We ran r²SCAN with the coupling to phonons on ScMgTiB6 in P6/mmm and found that its Sommerfeld coefficient γ in r2SCAN is 6.00 mJ/(mol K²).

We ran r²SCAN with the coupling to phonons on La4Ge2Cl3 in #164 and found that its Sommerfeld coefficient γ in r2SCAN is 7.22 mJ/(mol K²).